First-principles data

LuNiAl2 (Cmcm) was studied in AM05, where its conventional cell volume (16 atoms) equals 262.7 Å³.

Within SCAN+rVV10, BiCsSe₂ (R-3m) is found to have a conventional cell volume (hexagonal axes, Z = 3) of 404.5 Å³.

Within vdW-DF-cx, Ca₂CdSi (Fm-3m) is found to have a conventional cell volume of 387.4 Å³ and a number of formula units Z of 4.

In₃Al₂N₅ (P2₁) was studied in r2SCAN, where its conventional cell volume equals 529.6 Å³ and its number of formula units Z equals 4.